Q: What does r²SCAN give for RhSn2 in Fm-3m, No. 225?
A: The unit-cell volume (Z = 4) is 255.6 Å³.

Task: estimate the r²SCAN result for CaYSbS in R3m, No. 160.
Answer: unit-cell volume (hexagonal axes, 12 atoms) 323.7 Å³